Simulation summary

IrO2, freestanding sheet by DFT-LDA -> density of states N(E) averaged over approximately EF ± 0.2 eV 0.816 states/eV per atom
Ba [Im-3m], +2.4% uniaxial strain along [111] by DFT-LDA -> density of states N(E) averaged over approximately EF ± 0.2 eV 1.234 states/eV per atom, mean Fermi velocity ⟨vF⟩ 3.830 10⁵ m/s, Drude ħω_p (rms average over x, y and z) 3.429 eV, intraband plasma frequency ωp (E ∥ ab) 3.418 eV, Drude plasma energy ħω_p along the c axis 3.451 eV, bulk resistivity × MFP, directional mean 21.70 10⁻¹⁶ Ω m²
Pt4TiSi3 [Pm], under biaxial strain of -1.6% in the (010) plane by GGA-PBEsol -> density of states N(E) averaged over approximately EF ± 0.2 eV 0.380 states/eV per atom, E_strain 1.539 meV per atom, mean biaxial stress (tension positive) -1.023 GPa
simple cubic Sb by SCAN (remark: doubtful) -> density of states N(E) averaged over approximately EF ± 0.2 eV 0.489 states/eV per atom